According to r2SCAN, AlBCu2S4 (I-4, no. 82) has a cell volume of 258.4 Å³ and a number of atoms in the cell of 16.